Computed values

According to PET-MAD-S 1.6 (machine-learned potential), GaAlN<sub>2</sub> in R-3m, rhombohedral has a unit cell volume (hexagonal axes) of 211.2 Å³ and a number of formula units Z of 6. According to PBEsol, Mg<sub>2</sub>CdHg<sub>4</sub>Te<sub>7</sub> in R3m, rhombohedral has a unit cell volume (hexagonal axes, Z = 3) of 1433 Å³ and a volume per atom of 34.13 Å³. At the SOGGA level, TaMoGe2Si2 in C2/m shows a unit cell volume (12 atoms) of 173.5 Å³. According to r2SCANh, Cs<sub>6</sub>W<sub>2</sub>O<sub>9</sub> in Fm-3m, cubic has a unit cell volume (Z = 4) of 1824 Å³. At the SevenNet-l3i5 (machine-learned potential) level, SnGeSi<sub>2</sub>O<sub>8</sub> in C2, monoclinic shows a unit cell volume of 390.6 Å³ and a number of atoms in the cell of 24. At the r2SCANh level, La8PdTa6MoO32 in P1 shows a unit cell volume (48 atoms) of 650.4 Å³. According to r2SCAN, LiAgCrO<sub>4</sub> in I-4, tetragonal has a unit cell volume (14 atoms) of 203.3 Å³ and a volume per atom of 14.52 Å³. According to r2SCAN, Sr<sub>4</sub>PbTe<sub>5</sub> in I4/m, tetragonal has a unit cell volume of 744.4 Å³ and a number of formula units Z of 2. At the PET-OMat-S+D3(BJ) (machine-learned potential) level, BaAl<sub>2</sub>S<sub>2</sub>Se<sub>2</sub> in Cccm, orthorhombic shows a unit cell volume (Z = 4) of 752.4 Å³ and a volume per atom of 26.87 Å³. According to r2SCAN, Pt<sub>3</sub>O<sub>4</sub> in Pm-3n, cubic has a unit cell volume of 175.1 Å³ and a number of atoms in the cell of 14. According to CHGNet 0.3.0 (machine-learned potential), Al3PAs2 in Imm2 has a unit cell volume (12 atoms) of 269.6 Å³ and a volume per atom of 22.46 Å³. At the PBEsol level, RuNiAu<sub>2</sub> in P4mm, tetragonal shows a unit cell volume (4 atoms) of 57.78 Å³. According to PBE, Ta2VN3 in P-6m2 has a unit cell volume of 123.0 Å³ and a number of formula units Z of 2. According to HSEsol, ZrHfNiSi3 in Amm2 has a unit cell volume (12 atoms) of 190.3 Å³. According to PET-OMat-S+D3(BJ) (machine-learned potential), Bi2O2S in P-3m1 has a unit cell volume of 91.62 Å³ and a number of atoms in the cell of 5. At the optB86b-vdW level, L12 CrPd3 in Pm-3m shows a unit cell volume of 58.10 Å³ and a number of formula units Z of 1.